Calculated properties

Calculations on CdAs₂ (I4₁22) with DFT (r2SCAN) yield a volume of the conventional unit cell (12 atoms) of 305.2 Å³ and a volume per atom of 25.43 Å³.
Calculations on Al₂Ge₂O₇ (C2/c) with r2SCAN0 yield a volume of the conventional unit cell of 495.9 Å³ and a number of atoms in the cell of 44.
Calculations on NaLiSe (F-43m) with MACE-MPA-0 (machine-learned potential) yield a volume of the conventional unit cell of 275.3 Å³ and a number of atoms in the cell of 12.
Calculations on m-LaNbO₄ with WC yield a volume of the conventional unit cell (Z = 4) of 327.6 Å³.
With DFT (r2SCAN), we obtain for Mg₃Sc₄O₉ (R3) a volume of the conventional unit cell (hexagonal axes) of 549.6 Å³ and a number of formula units Z of 3.
Calculations on YFeSi (P4/nmm) with hybrid DFT (HSE06) yield a volume of the conventional unit cell of 104.7 Å³ and a number of formula units Z of 2.
Calculations on GaAlSb₂ (R3m) with PET-MAD-S 1.6 (machine-learned potential) yield a volume of the conventional unit cell (hexagonal axes) of 350.9 Å³ and a number of formula units Z of 3.
Calculations on SrZn2Si2 (P21/m) with DFT (r2SCAN) yield a volume of the conventional unit cell (10 atoms) of 190.6 Å³ and a volume per atom of 19.06 Å³.